Q: What does PET-OMat-S (machine-learned potential) give for Hf2CoNi3Si4 (Cm)?
A: The volume of the conventional unit cell (20 atoms) is 269.9 Å³.